First-principles data

Within r2SCAN+rVV10, Tl₃PbBi in I4mm, #107 is found to have a magnetic moment of 0.00 μB/formula unit.